Computed values

Mn₉NbTa₂ (P1, triclinic) was studied in DFT-r2SCAN, where its Fermi-level DOS including spin-orbit effects equals 0.77 per eV per atom and its E_coh with spin-orbit coupling equals 4.21 eV/atom.

ZrHfSi₂ (Pmn2₁, orthorhombic) was studied in DFT-r2SCAN, where its Fermi-level DOS including spin-orbit effects equals 0.20 per eV per atom and its E_coh with spin-orbit coupling equals 6.15 eV/atom.

ZnIr₃Ca₂Ge₄ (P4̄m2, tetragonal) was studied in DFT-r2SCAN, where its Fermi-level DOS including spin-orbit effects equals 0.49 per eV per atom.

Within DFT-r2SCAN, AuRh₂Y (P4/mmm, tetragonal) is found to have a Fermi-level DOS including spin-orbit effects of 0.79 per eV per atom.

Within DFT-r2SCAN, ScRh6Sb4 (P-6m2) is found to have a Fermi-level DOS including spin-orbit effects of 0.55 per eV per atom.

Fe₃Cr₃Ta₆C₂ (Imm2, orthorhombic) was studied in DFT-r2SCAN, where its Fermi-level DOS including spin-orbit effects equals 0.38 per eV per atom and its E_coh with spin-orbit coupling equals 6.30 eV/atom.

PtY₄Ge₈ (Pmm2, orthorhombic) was studied in DFT-r2SCAN, where its Fermi-level DOS including spin-orbit effects equals 0.33 per eV per atom.

Within r2SCAN+rVV10, La₂Ca₂Sb₂N (I4/mmm, tetragonal) is found to have a Fermi-level DOS including spin-orbit effects of 0.47 per eV per atom.

Within DFT-r2SCAN, HfIr (P21/m) is found to have a Fermi-level DOS including spin-orbit effects of 0.42 per eV per atom and an E_coh with spin-orbit coupling of 7.21 eV/atom.

Within DFT-r2SCAN, ScNp₃U₂P₆ (C2/m, monoclinic) is found to have a Fermi-level DOS including spin-orbit effects of 0.70 per eV per atom.

Within DFT-r2SCAN, SnCoTi₁₀Sb₄ (I422, tetragonal) is found to have a Fermi-level DOS including spin-orbit effects of 0.73 per eV per atom.

Hg₂Sr₃ (P4/mbm, tetragonal) was studied in DFT-r2SCAN, where its Fermi-level DOS including spin-orbit effects equals 0.73 per eV per atom.

Au₂CoLa₅N (Cmc2₁, orthorhombic) was studied in DFT-r2SCAN, where its Fermi-level DOS including spin-orbit effects equals 0.66 per eV per atom.

La₃Sb₂Se (Fddd, orthorhombic) was studied in r2SCAN+rVV10, where its Fermi-level DOS including spin-orbit effects equals 0.34 per eV per atom.

ScYTe (P4/nmm, tetragonal) was studied in r2SCAN+rVV10, where its Fermi-level DOS including spin-orbit effects equals 0.45 per eV per atom.

Within DFT-r2SCAN, VW2Al8 (C2/m) is found to have a Fermi-level DOS including spin-orbit effects of 0.40 per eV per atom and an E_coh with spin-orbit coupling of 4.63 eV/atom.